DFT results

## Cu0.75Ag0.25GaTe2 [I-42d], random alloy
HSE06 results
calculated band gap with spin-orbit coupling: 1.14 eV
calculated gap bowing: 0.21 eV

## WNb₂S₆ [#12]
r2SCAN+rVV10 results
calculated band gap with spin-orbit coupling: 0.00 eV

## EuOs4Sb12 [Im-3]
r2SCAN+rVV10 results
calculated band gap with spin-orbit coupling: 0.00 eV

## Al₂IrSc₈ [#71]
r2SCAN results
calculated band gap with spin-orbit coupling: 0.00 eV

## AgGa₀.₁Al₀.₉O₂ [#166], substitutionally disordered alloy
HSE06 results
calculated band gap with spin-orbit coupling: 2.72 eV
least direct gap at the points calculated: 4.16 eV
calculated gap bowing: -0.09 eV

## LaCoIr2Al4 [R-3m]
r2SCAN results
calculated band gap with spin-orbit coupling: 0.00 eV

## ScYLa₂Sb₄ [#10]
HSE06 results
calculated band gap with spin-orbit coupling: 0.00 eV

## CuTi₆Te₂ [#189]
r2SCAN results
calculated band gap with spin-orbit coupling: 0.00 eV

## IrNi₄Ti [#216]
r2SCAN results
calculated band gap with spin-orbit coupling: 0.00 eV

## BiY₂As [#194]
HSE06 results
calculated band gap with spin-orbit coupling: 0.00 eV

## VSn₂La₁₂KO₂₄ [#146]
HSE06 results
calculated band gap with spin-orbit coupling: 1.59 eV

## Sn₂Ni₂Ba [#12]
r2SCAN results
calculated band gap with spin-orbit coupling: 0.00 eV

## USiSe [#139]
r2SCAN results
calculated band gap with spin-orbit coupling: 0.00 eV

## Sn₄MgSc [#140]
r2SCAN results
calculated band gap with spin-orbit coupling: 0.00 eV

## HfPaFe₂O₈ [#119]
r2SCAN+U results
calculated band gap with spin-orbit coupling: 0.00 eV

## AuSn2Se4 [Cc]
HSE06 results
calculated band gap with spin-orbit coupling: 0.00 eV

## CuZr₅Sb₃ [#193]
r2SCAN results
calculated band gap with spin-orbit coupling: 0.00 eV

## Ba₀.₇₅Ca₀.₂₅WO₄ [#88], substitutionally disordered alloy
HSE06 results
calculated band gap with spin-orbit coupling: 6.12 eV
calculated gap bowing: 0.22 eV